DFT results

[r²SCAN] Ba3HfSn2O9 [P-3m1] (remark: without LO-TO splitting): highest phonon wavenumber at q = 0 (without LO–TO splitting) = 783 cm⁻¹
[r²SCAN] Ga2Pt2MgSr [P-3m1, no. 164]: volume per atom = 20.2 Å3/atom
[r²SCAN] LaCuOS [P4/nmm], (101) surface, ending in S over CuO: surface energy σ = 0.78 J m-2
[HSE] non-crystalline ZrSiO4, hydrogen incorporated on the oxygen site (H_O), averaged over sites (remark: this method failed its lab check; a learned potential made the glass): trap level Et − Ev (0/-1) = 4.54 eV, trap depth Ec − Et (0/-1) = 1.03 eV
[r2SCAN+rVV10] BiSbAs2 [Pm, no. 6]: volume per atom = 27.1 Å3/atom
[r²SCAN] OsMoRe2O12 [P4/mmm]: enthalpy of formation = -1.66 eV atom⁻¹
[r²SCAN] WV [P4/nmm, no. 129]: ε′(633 nm) = -0.27, optical dielectric constant (imaginary part, 633 nm) = 25
[r²SCAN] ZnNi4La [Cmmm, no. 65]: number of electrons in occupied 3d states per Zn atom = 9.9, mean energy of the filled zinc 3d states measured from the Fermi level = -7.32 eV